Computed values

NaSr3RhO6 (No. 167)
functional: r2SCAN
cell volume per atom: 14 Å3/atom

CrUSe4 (P2/m)
functional: r2SCAN+rVV10
cell volume per atom: 26 Å3/atom

Ni9Ge2Sb (No. 123)
functional: r2SCAN
cell volume per atom: 12 Å3/atom

LiPtSb (P63/mmc)
functional: r2SCAN
cell volume per atom: 18 Å3/atom

CdSnAs2 (cadmium tin arsenide) (No. 160)
functional: r2SCAN+rVV10
cell volume per atom: 28 Å3/atom

In2Ga2AlAs5 (I-4m2)
functional: SCAN+rVV10
cell volume per atom: 25 Å3/atom

Bi2MnPtO8 (Cmmm)
functional: r2SCAN
cell volume per atom: 12 Å3/atom

LaLuV2O6 (No. 4)
functional: r2SCAN+U
cell volume per atom: 12 Å3/atom

KSiSe3 (No. 2)
functional: r2SCAN+rVV10
cell volume per atom: 28 Å3/atom

TaMoAuAl5 (No. 25), (100)-plane biaxial strain: +0.5%
functional: PBEsol
cell volume per atom: 15 Å3/atom

Ge2Sb2Se5 (No. 8)
functional: SOGGA
cell volume per atom: 25 Å3/atom

Tl2LiMnH6 (P-3m1)
functional: r2SCAN
cell volume per atom: 13 Å3/atom

LaFeIrSi2 (I-4m2)
functional: MACE-MPA-0 (machine-learned potential)
cell volume per atom: 17 Å3/atom

ordered Ba1.5Sr0.5Au (No. 12)
functional: r2SCAN+rVV10
cell volume per atom: 46 Å3/atom

KCa2PuBr8 (No. 10)
functional: r2SCAN+rVV10
cell volume per atom: 34 Å3/atom

RhNiMgIn (No. 47)
functional: r2SCAN
cell volume per atom: 15 Å3/atom